Calculated properties

Within r2SCAN+U, FeV(PO4)2(OH)2 (P-1, triclinic) is found to have a mean-field estimate of the ordering temperature of 32 K, a Θ_CW of -34 K, a bandwidth of the spin-wave dispersion of 3.4 meV, a speed of the fastest magnons of 3.1 km s⁻¹ and a lowest spin-wave speed c_min of 0.38 km s⁻¹.